DFT results

Q: What does r2SCAN+rVV10 give for In4TeSe3 (R-3m)?
A: The magnetic moment is 0.00 μB/formula unit.